{"compound": "Zn₂CaF₆", "space_group": "C2/m", "method": "DFT-r2SCAN", "cell volume V [Å³]": 243.7, "number of formula units Z": 2}
{"compound": "In₂Sc₅N₇", "space_group": "C2/m", "method": "DFT-PBEsol", "cell volume V [Å³]": 324.7, "number of formula units Z": 2}
{"compound": "WMnBa₂O₈", "space_group": "I-4", "method": "DFT-r2SCAN", "cell volume V (Z = 2) [Å³]": 392.2, "volume per atom [Å³]": 16.34}
{"compound": "Ni₃IrY₂", "space_group": "R-3m", "method": "TM", "cell volume V (hexagonal axes, Z = 3) [Å³]": 280.3, "volume per atom [Å³]": 15.57}